CaN2Br2 (space group C2/m) by r2SCAN+rVV10 shifted to the HSE06 gap → refractive index at long wavelengths 1.63, electronic permittivity 2.64, refractive index at 589 nm 1.65, birefringence at long wavelengths 0.079, birefringence at 589 nm 0.082, Abbe number 39
La6SbAs5 (space group C2/m) by r2SCAN+rVV10 → interband ε2 (0.5 eV) 9.3, interband ε2 (0.75 eV) 10, interband ε2 (1 eV) 9.7, interband ε2 (1.25 eV) 9.2, interband ε2 (1.5 eV) 9.0, interband ε2 (2 eV) 8.3
CePdSb2 (space group P4/nmm), (101) surface, ending in Sb over PdSb by r²SCAN → outer atoms move out from slab middle (Sb) 0.14 Å
BaNdV2O5 (space group P4/mmm) by MACE-MPA-0 (machine-learned potential) → volume 14 Å³/atom
Rb4KTl3Br8 (space group R-3m) by HSE → calculated band gap with spin-orbit coupling 4.15 eV
LiAg2(BF4)F2 (space group P1) by HSE → calculated least direct gap 3.59 eV, calculated band gap with spin-orbit coupling 3.55 eV
double perovskite lanthanum zinc titanate, v(O) defect, site 4e at 0.34 0.22 0.04 by r2SCAN with HSE06 band edges → zero phonon line (hole capture at charge +1) 3.15 eV
HgGaSbSe (space group R3m) by PBEsol+D3(BJ) → energy of formation -0.2 eV/atom
FePd6Bi (space group Fm-3m) by r²SCAN → volume 16 Å³/atom
SrPdZn2In (space group Imm2) by r²SCAN → interband ε2 (0.5 eV) 70, interband ε2 (0.75 eV) 51, interband ε2 (1 eV) 47, interband ε2 (1.25 eV) 31, interband ε2 (1.5 eV) 25, interband ε2 (2 eV) 10
Zr3Ti3Te4 (space group Amm2) by DFT-LDA (remark: doubtful) → density of states within about 0.2 eV of the Fermi level 0.679 states/eV per atom
NaRhSn (space group P4/nmm) by r²SCAN → bulk modulus 41 GPa
YMnTe3 (space group P21/m) by r2SCAN+rVV10 → rms displacement at 298 K (Y, a) 0.114 Å, rms displacement at 298 K (Y, b) 0.091 Å, rms displacement at 298 K (Y, c) 0.099 Å, rms displacement at 298 K (Mn, a) 0.109 Å, rms displacement at 298 K (Mn, b) 0.108 Å, rms displacement at 298 K (Mn, c) 0.104 Å
Y2WO6 (yttrium oxytungstate) (space group P212121) by r²SCAN → energy of formation -3.3 eV/atom; vs observed: Y2WO6 (P2/c): formation enthalpy -2929 kJ/mol
Nb2B (space group I4/mcm), (111) surface by r²SCAN → work function 3.7 eV
HfSi3C4 (space group P-4m2) by GFN1-xTB (tight binding) → volume 12 Å³/atom
Li6Nb2O7 (space group P-1), electrons by r2SCAN + SOC (remark: The undoped crystal's own electrons and holes change the coefficient by 10 μV/K or more up to 10¹⁹ per cm³ at 600 K and up to 10²⁰ at 900 K, and the second set's often at heavier doping and lower temperature too. Those values, of which some even have their sign reversed, hang on the gap, and on giving electrons and holes the same relaxation time. r2SCAN usually makes a gap too narrow. HSE06 gives these bands a gap of 1.28 eV) → Seebeck coefficient at 600 K (doping 1e+18 per cm³) -16 μV/K, Seebeck coefficient at 600 K (doping 1e+19 per cm³) -299 μV/K, Seebeck coefficient at 600 K (doping 1e+20 per cm³) -214 μV/K, Seebeck coefficient at 600 K (doping 1e+21 per cm³) -88 μV/K
La2CuGe6 (space group Amm2) by r²SCAN → colour CIELAB (L*) 81, colour CIELAB (a*) -1, colour CIELAB (b*) 6, colour CIELAB (C*) 6
CsBiO2 (space group C2/c) by r2SCAN+rVV10 → volume 23 Å³/atom
Na4LiCoF8 (space group Cmmm) by r2SCAN+U shifted to the HSE06 gap → refractive index at 589 nm (along a) 1.40, refractive index at 589 nm (along b) 1.38, refractive index at 589 nm (along c) 1.42
Nb5SiB2 T2 phase by r²SCAN → bulk modulus 227 GPa
B4SbAsP2 (space group Pm), 1 + 1 superlattice by HSE → calculated band gap 0.9 eV
NaPbMoF6 (space group P-31c) by r2SCAN+U → energy of formation -2.8 eV/atom
CrPd12Bi3 (space group P4/mmm) by r²SCAN → states at Fermi level with spin-orbit coupling 0.41 per eV per atom
Sc2CrRh9 (space group P4/mmm) by r²SCAN → largest spin moment within a sphere 2.69 μB
MgHf3Mn2 (space group P4/mmm) by r²SCAN → unscreened plasma energy of free electrons 2.20 eV, least unscreened plasma energy over polarisations 2.03 eV, lowest plasmon 15.83 eV, sunlight absorbed by an opaque piece 45 %, daylight through a 10 nm film 18 %, width of hyperbolic range 0.00 eV
Cs2Ag2PaSe4 (space group C2/m) by r2SCAN+rVV10 → energy above hull 0.0 meV/atom, cohesive energy 4.05 eV/atom, density 6.34 g/cm³, formation energy with spin-orbit coupling -1.206 eV/atom
Mg2NiTa2O8 (space group C2/c), at 600 K by r2SCAN+U → median free path (heat carriers) 17 nm, median speed (heat carriers) 2.8 km/s, median lifetime (heat carriers) 5.9 ps
Ge2BiSbS5 (space group Cm) by GGA-PBEsol → lowest optical phonon at the zone centre (negative if imaginary) -60.18 cm⁻¹
VRuIrPt (space group Pmmm) by r²SCAN → interband ε2 (3 eV) 27, interband ε2 (5 eV) 7.3
Ti2CuAs3 (space group P-4m2) by r²SCAN → electrons per atom (filled shells, As 4p) 3.7, band centre from the Fermi level (filled shells, As 4p) -3.26 eV
La2Pd5Zn2 (space group P4/mmm), v(La)[0] defect (16-fold site), 36-atom cell, from the pure elements by GGA-PBEsol (remark: doubtful) → defect formation energy 3.7 eV